First-principles data

formula; space group; system; functional; remark; no. of unpaired electrons for defect charge +2; no. of unpaired electrons for defect charge +1; no. of unpaired electrons for defect charge 0; no. of unpaired electrons for defect charge -1
Ba2AlNbO6; Fm-3m, No. 225; antisite Nb on the Al sublattice; r²SCAN with HSE06 band edges; further charges may be stable; 0.00; 1; 2; 3